We ran r2SCAN+SOC on positive charge carriers (holes) in calcium pyroantimonate (Ca$_{2}$Sb$_{2}$O$_{7}$) (space group Imma) and found that its S (600 K, doping 1e+18 cm⁻³) is 758 μV/K, its S (600 K, doping 1e+19 cm⁻³) is 559 μV/K, its S (600 K, doping 1e+20 cm⁻³) is 362 μV/K and its S (600 K, doping 1e+21 cm⁻³) is 172 μV/K.

When positive charge carriers (holes) in 2H-molybdenum sulfide selenide is calculated with HSE06+SOC, the maximum power factor per unit relaxation time (PF/τ) for Seebeck magnitudes ≥ 100 μV/K at 600 K is 11 ×10¹⁰ W/(m K² s) and the maximum power factor per unit relaxation time (PF/τ) for Seebeck magnitudes ≥ 100 μV/K at 900 K is 23 ×10¹⁰ W/(m K² s).